When a neutral selenium-site vacancy ($\mathrm{v_{Se}}$) (next to 1 V and 2 W) in a sheet of Mo1 Se6 V1 W1 (27-atom cell) is calculated with BEEF-vdW (remark: doubtful), the EA is 5.24 eV.
When the (10-14) surface of RbTbSe2 (R-3m) (ending in Se over RbTb, from the bulk band edges) is calculated with r2SCAN+rVV10 (remark: 4f levels left out), the surface EA is 2.60 eV.
When the (100) surface of LuBiO3 (Pnma) (9.1 Å film) is calculated with r2SCAN+D3(BJ), the surface EA is 3.16 eV.
We ran DFT-LDA on a freestanding sheet of In1 Se2 (C2/m) (2 layers) and found that its surface EA is 5.28 eV.
When Be2 Ge1 P4 Sn1 (110) (I-4) (P-terminated, with BeSn beneath, from the bulk band edges) is calculated with r2SCAN meta-GGA, the surface EA is 4.17 eV.
When Pb5 S1 Se2 Te2 (100) (Immm) (8.8 Å film) is calculated with vdW-DF2, the surface EA is 4.18 eV.
We ran r2SCAN meta-GGA on Hf1 Ni4 Sb4 Ti2 (110) (I-42m) (Ni-terminated, with Ti$_{2}$Sb$_{2}$ beneath, from the bulk band edges) and found that its surface EA is 3.94 eV.
We ran r2SCAN+rVV10 on the (110) surface of Sr2Ca2As2O (I4/mmm) (ending in half a plane of Ca over Sr2As2O, from the bulk band edges) and found that its surface EA is 1.13 eV.
We ran r2SCAN meta-GGA on Ba2 O17 P6 (001) (P2$_{1}$) (terminated by a half layer of O, with O, a half layer of P, O, O, a half layer of O and O beneath, from the bulk band edges) and found that its surface EA is 2.40 eV.
We ran HSE06 hybrid DFT on Hg1 Se1 Te1 Zn1 (100) (Pmn2$_{1}$) (8.5 Å film) and found that its surface EA is 3.88 eV.
When Mg7 Ni1 O8 (100) (P4/mmm) (Mg$_{3}$NiO$_{4}$-terminated, with Mg$_{4}$O$_{4}$ beneath, from the bulk band edges) is calculated with r2SCAN+U, the surface EA is 1.16 eV.
Experiment gives La2O3 (P-3m1) a surface electron affinity of 1.9 eV. We ran r2SCAN meta-GGA on bixbyite lanthana (110) (La$_{4}$O$_{6}$-terminated, with LaO$_{2}$ beneath, from the bulk band edges) and found that its surface EA is 0.51 eV.
We ran r2SCAN meta-GGA on Ge3 Si1 (100) (P-4m2) (GeSi-terminated, with 2 Ge beneath, from the bulk band edges) and found that its surface EA is 4.38 eV.
When the (100) surface of Cu4Mo5O17 (P-1) (ending in half a plane of O over O, half a plane of O and O, from the bulk band edges) is calculated with HSE06 hybrid DFT, the surface EA is 4.75 eV.
When the (001) surface of Ca5TeSe4 (I4/m) (ending in Ca5TeSe4 over Ca5TeSe4, from the bulk band edges) is calculated with r2SCAN+rVV10, the surface EA is 2.61 eV.
We ran r2SCAN+U on the (111) surface of Ba4CoNbO8 (Cmmm) (ending in O over 2 Ba, from the bulk band edges) and found that its surface EA is 1.90 eV.
We ran r2SCAN+U+rVV10 on the (011) surface of Ta2VF12 (P-1) (ending in F over F and F, from the bulk band edges) and found that its surface EA is 4.16 eV.
We ran r2SCAN meta-GGA on Ga1 Mo4 Se8 (111) (F-43m) (Mo-terminated, with 3 Se beneath, from the bulk band edges) and found that its surface EA is 3.41 eV.
We ran HSE06 hybrid DFT on Cd1 S1 Se1 Zn1 (11-20) (P3m1) (Cd1 S1 Se1 Zn1-terminated, with Cd1 S1 Se1 Zn1 beneath, from the bulk band edges) and found that its surface EA is 4.17 eV.
We ran r2SCAN+rVV10 on As2 Se1 Te2 (01-18) (R-3m) (Te-terminated, with As beneath, from the bulk band edges) and found that its surface EA is 4.41 eV.
We ran r2SCAN+U on the (100) surface of BaMn3(P2O7)2 (P21/c) (ending in half a plane of MnO2 over O, from the bulk band edges) and found that its surface EA is 2.88 eV.
We ran DFT-LDA on aluminium telluride (010) (Cc) (19.0 Å film) and found that its surface EA is 3.96 eV.
We ran r2SCAN+rVV10 on the (01-11) surface of Nd2TeS2 (P-3m1) (ending in S over Nd, from the bulk band edges) (remark: 4f levels left out) and found that its surface EA is 3.59 eV.
When the (100) surface of ZnAl2O4 spinel (Fd-3m) (ending in half a plane of Zn over 2 O, from the bulk band edges) is calculated with HSE06 hybrid DFT, the surface EA is 1.33 eV.